## CoGeMg (P4/nmm)
r2SCAN+rVV10 results
unit cell volume: 90.18 Å³
number of atoms in the cell: 6

## Ir3MgV2 (P4/mmm)
PBEsol results
unit cell volume: 83.93 Å³
number of atoms in the cell: 6
volume per atom: 13.99 Å³

## Cu7Ge (Fm-3m)
vdW-DF3-opt1 results
unit cell volume: 376.4 Å³
number of formula units Z: 4
volume per atom: 11.76 Å³

## Al2GaN4Sc (R3m)
PET-OMAD-S+D3(BJ) (machine-learned potential) results
unit cell volume (hexagonal axes): 218.2 Å³
number of formula units Z: 3

## CuF4Ni (Pc)
r2SCAN+U results
unit cell volume (Z = 2): 133.4 Å³

## O6Rh2Sr (P-31m)
PBEsol results
unit cell volume (9 atoms): 120.6 Å³
volume per atom: 13.40 Å³

## IrRh2V3 (C2/m)
PET-OMat-S (machine-learned potential) results
unit cell volume: 165.3 Å³
number of atoms in the cell: 12

## In9Mg (R-3m)
r2SCAN+rVV10 results
unit cell volume (hexagonal axes, 30 atoms): 754.8 Å³

## hexagonal GaInO3 (P6_3/mmc)
PBEsol results
unit cell volume (Z = 2): 115.8 Å³

## OSbTe (I4/mmm)
MS0 results
unit cell volume (Z = 4): 263.0 Å³
volume per atom: 21.92 Å³

## Dy5Mg24 (I-43m)
r2SCAN results
unit cell volume (58 atoms): 1415 Å³

## As3RbZn4 (P4/mmm)
MACE-MPA-0 (machine-learned potential) results
unit cell volume: 187.9 Å³
number of formula units Z: 1